{"compound": "Hf2Sn2Se3S5", "space_group": "Cm, No. 8", "method": "PBE+D3(BJ)", "volume of the unit cell [Å³]": 562.4, "number of atoms in the cell": 24}
{"compound": "AuBr", "space_group": "P4_2/ncm, No. 138", "method": "HSEsol", "cell volume (8 atoms) [Å³]": 233.0, "volume per atom [Å³]": 29.13}
{"compound": "Mn2Rh2Sb", "space_group": "P4/nmm, No. 129", "method": "DFT-r2SCAN", "unit cell volume (10 atoms) [Å³]": 168.1}
{"compound": "WMo", "space_group": "C2/m, No. 12", "method": "DFT-r2SCAN", "volume of the conventional unit cell [Å³]": 189.3, "number of formula units Z": 6}
{"compound": "TiNb3S8", "space_group": "P-3m1, No. 164", "method": "r²SCAN+rVV10", "unit-cell volume [Å³]": 234.6, "number of atoms in the cell": 12}
{"compound": "LiAlCo4Se8", "space_group": "F-43m, No. 216", "method": "DFT (LDA)", "unit-cell volume (56 atoms) [Å³]": 997.2}
{"compound": "Ag7S2F2", "space_group": "C2/m, No. 12", "method": "DFT-r2SCAN", "unit cell volume [Å³]": 383.7, "number of atoms in the cell": 22}
{"compound": "Sn2Si2Ge3C", "space_group": "Fmm2, No. 42", "method": "MACE-MPA-0 (machine-learned potential)", "conventional cell volume (32 atoms) [Å³]": 685.6}